DFT results

Task: estimate the PBEsol result for Br$_2$CsNa (P4/nmm).
Answer: unit-cell volume 300.3 Å³ and number of atoms in the cell 8

Q: What does PET-MAD-S 1.6 (machine-learned potential) give for V2WGe6 (C222)?
A: The unit-cell volume is 261.5 Å³ and the number of formula units Z is 2.

Task: estimate the r2SCAN result for RuNiZn2 (P4/mmm).
Answer: unit-cell volume 49.85 Å³ and number of formula units Z 1

Task: estimate the PBEsol result for CaSrZr2O6 (P4/mmm).
Answer: unit-cell volume (10 atoms) 139.6 Å³ and volume per atom 13.96 Å³

Q: What does PBEsol give for Au$_2$CuMg$_3$Y$_3$ (P$\bar{6}$2m)?
A: The unit-cell volume (Z = 1) is 194.4 Å³ and the volume per atom is 21.60 Å³.

Task: estimate the r2SCAN result for Cu3Ga (Pmmn).
Answer: unit-cell volume 96.88 Å³ and number of formula units Z 2

Task: estimate the PBE+U result for LiO$_8$W$_2$Yb (P2/c).
Answer: unit-cell volume 299.0 Å³ and number of formula units Z 2

Task: estimate the MACE-MPA-0 (machine-learned potential) result for Cu$_3$SSe (R3).
Answer: unit-cell volume (hexagonal axes, 15 atoms) 247.8 Å³ and volume per atom 16.52 Å³

Task: estimate the MACE-MPA-0 (machine-learned potential) result for CuNbO$_3$ (R$\bar{3}$).
Answer: unit-cell volume (hexagonal axes, 30 atoms) 359.5 Å³ and volume per atom 11.98 Å³

Task: estimate the optB88-vdW result for GaInSSe (R3m).
Answer: unit-cell volume (hexagonal axes) 284.0 Å³, number of formula units Z 3 and volume per atom 23.66 Å³

Task: estimate the r2SCAN+SOC result for Ge$_2$TaVZr$_2$ (Immm).
Answer: unit-cell volume (12 atoms) 212.1 Å³

Task: estimate the PBEsol result for Ge$_4$S$_3$Te (Pm$\bar{3}$m).
Answer: unit-cell volume (8 atoms) 167.3 Å³

Task: estimate the r2SCAN result for O$_2$Pr$_2$Te (P$\bar{3}$m1) (remark: doubtful: the cell isn't fully relaxed).
Answer: unit-cell volume (5 atoms) 106.4 Å³

Q: What does PET-OMATPES (a learned potential that was trained on r2SCAN), at its own relaxed structure and not DFT's give for α-alane (AlH$_3$)?
A: The unit-cell volume (hexagonal axes, Z = 6) is 199.0 Å³.

Task: estimate the PBEsol result for Ta$_3$W$_5$ (Im$\bar{3}$m).
Answer: unit-cell volume (16 atoms) 260.3 Å³

Q: What does PET-MAD-S 1.6 (machine-learned potential) give for Ge$_3$SeTe$_2$ (P3m1)?
A: The unit-cell volume (Z = 1) is 158.6 Å³.

Task: estimate the HSE06 result for Ru$_2$WZn (Fm$\bar{3}$m).
Answer: unit-cell volume 222.7 Å³ and number of atoms in the cell 16

Q: What does r2SCAN give for B$_{12}$Si$_3$Ta$_8$ (P$\bar{6}$2m)?
A: The unit-cell volume is 255.3 Å³ and the number of atoms in the cell is 23.

Task: estimate the PBEsol result for BaAuIn3 (I4mm).
Answer: unit-cell volume (10 atoms) 270.3 Å³ and volume per atom 27.03 Å³

Q: What does r2SCAN+rVV10 give for Br$_2$Cr (P4$_2$/mnm)?
A: The unit-cell volume (Z = 2) is 161.9 Å³.

Q: What does revPBE0 give for MnCoF6 (R-3) (remark: not the ground state)?
A: The unit-cell volume (hexagonal axes) is 318.0 Å³, the number of formula units Z is 3 and the volume per atom is 13.25 Å³.

Task: estimate the PBEsol result for MnOTe$_2$Y (C2/m).
Answer: unit-cell volume (20 atoms) 415.1 Å³ and volume per atom 20.75 Å³

Q: What does HISS give for Mg$_4$SeTe$_3$ (R3m)?
A: The unit-cell volume (hexagonal axes) is 758.6 Å³ and the number of atoms in the cell is 24.

Task: estimate the PBEsol result for Al$_7$Ru (Fmmm).
Answer: unit-cell volume (32 atoms) 480.6 Å³